DFT results

Formula & Space group & Method & Density of states within about 0.2 eV of the Fermi energy [states/eV per atom] & Electron spin polarization in an energy window around E$_{F}$ [%] & Largest single-site spin moment (m$_{max}$) [μB] \\
\hline
tetragonal CoPtNi$_{2}$Ag$_{4}$ & I4mm & MS-B86bl & 0.645 & -37.86 & 2.161 \\